Computed values

C20H36Cl2CuN12O8 (space group P-1, triclinic) / r²SCAN+rVV10 / unit-cell volume: 702.3 Å³ / number of formula units Z: 1
RbAsF6 (space group R-3, rhombohedral) / PET-MAD-S 1.6 (machine-learned potential) / unit-cell volume (hexagonal axes): 360.3 Å³ / number of atoms in the cell: 24
triclinic TlSbS2 / r2SCAN / unit-cell volume: 446.9 Å³ / number of atoms in the cell: 16 / volume per atom: 27.93 Å³
Ti2Ta14WSi4B18 (space group Cmmm, orthorhombic) / r2SCAN / unit-cell volume (Z = 2): 860.3 Å³ / volume per atom: 11.03 Å³
MoS3 (space group Cmcm, orthorhombic) / rVV10 / unit-cell volume (16 atoms): 360.1 Å³
YZr2Al (space group P4/mmm, tetragonal) / r2SCAN / unit-cell volume: 90.60 Å³ / number of formula units Z: 1 / volume per atom: 22.65 Å³
In3AsS2 (space group Immm, orthorhombic) / r2SCAN / unit-cell volume: 269.6 Å³ / number of formula units Z: 2
KBaNb4WO9 (space group P4mm, tetragonal) / r2SCAN / unit-cell volume: 207.2 Å³ / number of atoms in the cell: 16